Calculated properties

According to DFT (r2SCAN), Sr3Ga4Sn2 in C2/m has an elastic modulus c46 of -8.2 GPa. At the r²SCAN+rVV10 level, the 121Sb Mössbauer effect in monoclinic SbSnTe2Y4 in P2/m shows an antimony isomer shift referenced to InSb of 1.64 mm/s, a nuclear quadrupole coupling constant of antimony of -0.84 mm/s, a principal EFG component Vzz at the Sb site of 1.92 ×10²¹ V/m² and a (Vxx − Vyy)/Vzz at the Sb site of 0.51.